[r²SCAN] WO3 (space group Pbcn): conventional cell volume = 432.0 Å³, number of atoms in the cell = 32
[r²SCAN] GdNi2Ga (space group Pmma): cell volume (8 atoms) = 130.1 Å³
[r²SCAN] Zr2Ni2In (space group P4/mbm): cell volume (Z = 2) = 171.2 Å³
[r²SCAN] YAu2 (space group I4/mmm): volume of the conventional unit cell (6 atoms) = 125.3 Å³
[r²SCAN] SmAgUO5 (space group P-1): conventional cell volume = 240.6 Å³, number of formula units Z = 2, volume per atom = 15.04 Å³
[HSE06] BaCuSF (space group P4/nmm): unit cell volume = 153.5 Å³, number of formula units Z = 2, volume per atom = 19.19 Å³
[PBE] TeSe5 (space group P1): conventional cell volume (Z = 1) = 182.2 Å³, volume per atom = 30.36 Å³
[r2SCAN+rVV10] KTh2C2Te2 (space group C2/m): cell volume = 369.6 Å³, number of formula units Z = 2